formula; symmetry; theory; magnetization M [μB/atom]
La3Cu2CoO9; P-3m1, no. 164; r²SCAN+U; 0.00
Fe5Ge2; C2/m, no. 12; r2SCAN; 1.87
ZrTi3N4; Cmmm, no. 65; r2SCAN; 0.00
FeInTeO6; P42nm, no. 102; r²SCAN+U; 0.00